DFT results

antiperovskite Sr3PbO (space group Pm-3m); rSCAN; cell volume V (5 atoms) 138.7 Å³
HfTaNi₄Si₄ (space group Cmmm, No. 65); DFT-r2SCAN; cell volume V (Z = 2) 259.5 Å³; volume per atom 12.97 Å³
Ba2OSe (space group P4/nmm); DFT-r2SCAN; cell volume V 236.7 Å³; number of formula units Z 2
CoNi₃Al₂ (space group P2/m, No. 10); SevenNet-l3i5 (machine-learned potential); cell volume V 69.37 Å³; number of formula units Z 1
V₁₅AuC₈ (space group Cm, No. 8); DFT-r2SCAN; cell volume V (48 atoms) 527.0 Å³
Sc₅IrIn₄ (space group P4/mmm, No. 123); MACE-MPA-0 (machine-learned potential); cell volume V (Z = 1) 215.0 Å³
delafossite ScCuO₂ (space group R3̄m, No. 166); rigid-ion Morse (force field); cell volume V (hexagonal axes, 12 atoms) 152.7 Å³
Cu₃GaN (space group Pm3̄m, No. 221); PET-OMAD-S (machine-learned potential); cell volume V (5 atoms) 60.14 Å³; volume per atom 12.03 Å³